Sr2ZnCoO4 in P3121 by r²SCAN+U => cell volume (24 atoms) 365.5 Å³, volume per atom 15.23 Å³